DFT results

Task: estimate the DFT-r2SCAN result for HfSi4Zr (#38).
Answer: incompressibility 133 GPa

Task: estimate the PET-MAD-S 1.6 (machine-learned potential) result for C4HfNbV2 (#65).
Answer: incompressibility 255 GPa

Task: estimate the SevenNet-0 (machine-learned potential) result for Co3Ni3Pd (#160).
Answer: incompressibility 216 GPa

Q: What does DFT-r2SCAN give for Ge2LaNiRu (#119)?
A: The incompressibility is 118 GPa.